Computed values

## Ni3Ir4 [I4/mmm]
r²SCAN results
density of states within about 0.2 eV of the Fermi level: 1.180 states/eV per atom

## Ca$_3$MgAlCO$_2$N [R3m]
an optimally tuned hybrid results
calculated band gap: 2.77 eV

## La$_6$Mg$_{23}$As [Fm$\bar{3}$m]
r²SCAN results
root mean square Fermi speed: 0.24 ×10⁶ m/s
states of both spins at Fermi level: 0.80 per eV per atom
electron phonon coupling lambda: 0.44
transport electron phonon coupling: 0.44
phonon energy below which half of the transport coupling lies: 12 meV
phonon energy below which half of the resistivity at 77 K lies: 9.6 meV

## ScNb$_6$Sn$_6$ [P6/mmm]
r²SCAN results
absorption of a small sphere in water (400 to 700 nm): 14 μm²/μm³
absorption of a small sphere in water (700 to 1350 nm): 4.7 μm²/μm³

## C$_{15}$H$_{10}$ClFO [P$\bar{1}$]
r²SCAN+rVV10 shifted to the HSE06 gap results
onset of direct absorption at 10 per μm: 3.23 eV
direct absorption at 589 nm: 0.00 per μm
efficiency of an ideal solar cell 0.5 μm thick by direct absorption: 4.0 %

## CaCuP$_2$O$_7$ [P2$_1$/c], V$_{\mathrm{Cu}}$[0], Cu-rich
r²SCAN results
formation energy: 3.96 eV

## amorphous Si58Al42 oxide
r²SCAN+rVV10 results
remark: a learned potential made the glass
harmonic heat capacity (500 K): 0.987 J/(g K)
harmonic heat capacity (600 K): 1.05 J/(g K)

## C$_2$H$_6$ClCuN$_7$ [P2$_1$/c]
HSE06 results
calculated band gap: 2.74 eV

## MgYGaGe2 [P3m1]
HSE06 results
lowest optical phonon at the zone centre (negative if imaginary): 94.64 cm⁻¹

## K4Cu3O2(BO3) [P-4]
r²SCAN+U results
formation energy: -1.53 eV/atom

## In$_2$Ga$_3$As$_4$Sb [R3m]
r²SCAN results
formation energy: -0.35 eV/atom

## Ba$_{13}$In$_2$ [P$\bar{1}$]
r²SCAN results
remark: metallic, and in good metals electrons carry most of the heat
bulk over shear modulus: 1.79
longitudinal sound speed: 2.08 km/s
transverse sound speed: 1.18 km/s
mean sound speed: 1.31 km/s
Debye temperature: 101 K
minimum lattice thermal conductivity: 0.16 W/(m K)